ZrSe3 (space group P21/m) by revPBE -> volume of the conventional unit cell 258.4 Å³, number of formula units Z 2
tetragonal BaMgPb (space group P4/nmm) by PET-OMat-S (machine-learned potential) -> unit cell volume (6 atoms) 209.7 Å³
Pb3HgSe3Te (space group R3m) by r²SCAN -> unit cell volume (hexagonal axes) 698.4 Å³, number of formula units Z 3
orthorhombic La2AuCuSe4 (space group Pma2) by PBEsol -> unit-cell volume 373.9 Å³, number of formula units Z 2, volume per atom 23.37 Å³
trigonal MgScPt2Ga2 (space group P-3m1) by r2SCAN-L -> unit cell volume 100.8 Å³, number of atoms in the cell 6
rhombohedral ordered Zr0.75Ti0.25N (space group R-3m) by LAK -> cell volume (hexagonal axes, 24 atoms) 282.1 Å³
rhombohedral K2Sn(BO3)2 (space group R-3m) by r²SCAN -> cell volume V (hexagonal axes, 33 atoms) 412.8 Å³
CuPt-ordered InGaSb2 (space group R3m) by PBEsol -> conventional cell volume (hexagonal axes, 12 atoms) 379.2 Å³
monoclinic HfO2 (space group C2/m) by PBEsol -> cell volume V (24 atoms) 342.2 Å³
orthorhombic LiHgCd2 (space group Cmcm) by r²SCAN -> unit cell volume 314.4 Å³, number of formula units Z 4
Rb2BaNi2O5 (space group Cmcm) by r2SCAN+U -> unit cell volume (40 atoms) 722.0 Å³
empressite (AgTe) by BEEF-vdW -> cell volume (Z = 16) 910.4 Å³